Computed values

compound  symmetry  method  total spin moment [μB/formula unit]
AgMg2LiAs2  I-42d, #122  r2SCAN+rVV10  0.00